{"formula": "LaAuTe2", "sg": "#57", "xc": "r2SCAN+rVV10", "effective mass of holes in the b direction [m_0]": 0.45, "hole effective mass along a [m_0]": 0.73, "m_h* (∥ c) [m_0]": 1.7}
{"formula": "V2O5", "sg": "Fdd2", "xc": "r2SCAN meta-GGA", "m_h* (∥ c) [m_0]": 7.5, "hole effective mass along a [m_0]": 10, "effective mass of holes in the b direction [m_0]": 28}
{"formula": "Na2BiNpSe4", "sg": "#10", "xc": "r2SCAN+rVV10", "effective mass of holes in the b direction [m_0]": 0.45, "m_h* (∥ c) [m_0]": 16}
{"formula": "Cs3HIBr", "sg": "P21/m", "xc": "r2SCAN+rVV10", "effective mass of holes in the b direction [m_0]": 2.0, "m_h at 6° to the (001) plane normal [m_0]": 48}
{"formula": "Cs3Cd2PaO6", "sg": "#164", "xc": "r2SCAN meta-GGA", "hole effective mass m_h* in the (001) plane [m_0]": 1.4, "m_h* (∥ c) [m_0]": 6.4}
{"formula": "La2SbO5F", "sg": "#14", "xc": "r2SCAN meta-GGA", "effective mass of holes in the b direction [m_0]": 4.1, "m_h at 7° to the (001) plane normal [m_0]": 5.6, "effective mass of holes at 7° to the a-axis [m_0]": 14}
{"formula": "KMgAsI6", "sg": "#149", "xc": "r2SCAN+rVV10", "hole effective mass m_h* in the (001) plane [m_0]": 4.5, "m_h* (∥ c) [m_0]": 7.2}
{"formula": "NbAsPCl13", "sg": "#36", "xc": "r2SCAN+rVV10", "effective mass of holes in the b direction [m_0]": 3.8, "hole effective mass along a [m_0]": 7.1, "m_h* (∥ c) [m_0]": 13}